Compound  Symmetry  Method  Remark  Result
NaNiV2O7  P2/c, no. 13  r2SCAN  another spin order may be lower  magnetic moment 1.00 μB per formula unit
Hf12HgTl2Pb4B6Bi3  Pmm2, no. 25  r2SCAN+rVV10  -  net magnetic moment 0.00 μB per formula unit